With r2SCAN+U, we obtain for Bi2CuMnO6 (bismuth copper manganese oxide) (C2) an effective electron mass in the c direction of 0.74 mₑ and an electron effective mass along [010] of 0.90 mₑ.

Calculations on MgMnTi2O6 (R3) with r2SCAN+U yield an electron effective mass in the ab plane of 5.8 mₑ and an effective electron mass in the c direction of 18 mₑ.